compound, symmetry, method, result
Cd2Zn2STe3, Cm, PET-OMAD-S (machine-learned potential), unit cell volume (16 atoms) 455.3 Å³; volume per atom 28.46 Å³
Tl2SiBrI5, I4mm, PBE, unit-cell volume (Z = 2) 687.4 Å³; volume per atom 38.19 Å³